Ta2AlC MAX phase (space group No. 194); PET-MAD-S 1.6 (machine-learned potential); cell volume V (Z = 2) 114.2 Å³; volume per atom 14.28 Å³
AgMnSi (space group No. 129); DFT-HSE06 (remark: doubtful); cell volume V (6 atoms) 102.2 Å³; volume per atom 17.03 Å³
Na2ThBrCl5 (space group No. 8); r2SCAN+D3(BJ); cell volume V 526.9 Å³; number of formula units Z 2; volume per atom 29.27 Å³
lithium indium diselenide (LiInSe2) (space group No. 140); DFT (LDA); cell volume V 352.7 Å³; number of atoms in the cell 16; volume per atom 22.05 Å³
CuNbVO6 (space group P1); SevenNet-l3i5 (machine-learned potential); cell volume V (9 atoms) 130.3 Å³; volume per atom 14.48 Å³
CaPt2Al3 (space group No. 12); DFT-r2SCAN; cell volume V (Z = 6) 654.8 Å³
Mg2ZnS2Se (space group No. 36); DFT-HSE06; cell volume V 549.6 Å³; number of formula units Z 4; volume per atom 22.90 Å³
B19 WIr; PET-MAD-S 1.6 (machine-learned potential); cell volume V (4 atoms) 59.72 Å³; volume per atom 14.93 Å³
nickel trialuminide (NiAl3) (space group No. 166); DFT-PBE; cell volume V (hexagonal axes, 12 atoms) 174.9 Å³
CrPdNi6 (space group No. 123); PET-OMat-S (machine-learned potential); cell volume V (8 atoms) 91.58 Å³; volume per atom 11.45 Å³
LaAu2Ag2 (space group No. 139); DFT-PBEsol; cell volume V 213.2 Å³; number of atoms in the cell 10
A15 Nb3Ga; DFT-PBE; cell volume V (8 atoms) 139.1 Å³; volume per atom 17.39 Å³
Ba18NiHf8O36 (space group No. 139); r2SCAN+U; cell volume V (Z = 2) 2071 Å³; volume per atom 16.44 Å³
SrAu4Al2 (space group No. 139); DFT-r2SCAN; cell volume V (Z = 2) 266.7 Å³
Mo3SnS8 (space group No. 44); GFN1-xTB (tight binding) (remark: doubtful: it relaxed to a cell whose proportions differ from the given one's by over 8%); cell volume V (24 atoms) 433.9 Å³; volume per atom 18.08 Å³
Cs2NiPdC4N4Br2 (space group No. 139); optPBE-vdW; cell volume V 642.0 Å³; number of atoms in the cell 28
fcc copper; optB88-vdW; cell volume V 47.15 Å³; number of atoms in the cell 4
ReO3-type CaHfF6; DFT-r2SCAN; cell volume V 613.8 Å³; number of formula units Z 4; volume per atom 19.18 Å³
dizirconium silicide (Zr2Si) (space group No. 140); MS0; cell volume V 232.6 Å³; number of formula units Z 4
η-TiNi3; DFT-PBEsol; cell volume V (16 atoms) 180.2 Å³
In2GaSb2As (space group P3m1); DFT-PBEsol; cell volume V 366.3 Å³; number of atoms in the cell 12; volume per atom 30.53 Å³
high quartz (silica); PET-OMAD-S (machine-learned potential); cell volume V (9 atoms) 124.7 Å³
SrPbHfZrO6 (space group No. 160); DFT-PBE; cell volume V (hexagonal axes, 30 atoms) 438.5 Å³
GdYN2 (space group P-6m2); PET-OMat-S (machine-learned potential); cell volume V 70.83 Å³; number of formula units Z 1